Within G0W0+BSE, Ba2LaBiO6 (C2/m) (remark: doubtful) is found to have an electron–hole binding energy of the lowest direct excitonic state of 0.668 eV and an index of refraction at 589 nm (excitons included) of 2.166.